GW (G₀W₀@r2SCAN) run on monoclinic LiN₃ (lithium azide) in No. 12 finished: computed band gap E_g = 7.2 eV
hybrid DFT (HSE06) run on monoclinic PuEr₂Cs₂S₆ in No. 12 (remark: 4f levels left out) finished: computed band gap E_g = 2.1 eV
hybrid DFT (HSE06) run on trigonal IrPtNaO₆ in No. 163 finished: computed band gap E_g = 0.3 eV
DFT (r2SCAN) run on orthorhombic BaBr₂·H₂O in No. 62 finished: computed band gap E_g = 5.1 eV
CAM-B3LYP run on tetragonal ordered RbLiS₀.₅Se₀.₅ in No. 99, on the lattice of K2Li2SSe finished: computed band gap E_g = 6.8 eV
hybrid DFT (HSE06) run on orthorhombic PbCa₂GeN₄ in No. 31 finished: computed band gap E_g = 1.4 eV
hybrid DFT (HSE06) run on orthorhombic Ag₂SiS₃ in No. 36 finished: computed band gap E_g = 2.4 eV
GW (G₀W₀@HSE06) run on trigonal ScNaS₂ in No. 164 finished: computed band gap E_g = 3.7 eV
r2SCAN+rVV10 run on trigonal Bi₂Au₂LaK in No. 164 finished: computed band gap E_g = 0.0 eV
DFT (r2SCAN) run on monoclinic RuGe₂ in No. 12, +1% uniaxial strain along [100], other dimensions held finished: computed band gap E_g = 0.0 eV
hybrid DFT (HSE06) run on monoclinic ordered Sr₀.₅Ca₀.₅PbCl₄ in No. 10 finished: computed band gap E_g = 4.5 eV
r2SCAN+rVV10 run on orthorhombic SnNiY₂Se₆ in No. 60 finished: computed band gap E_g = 0.4 eV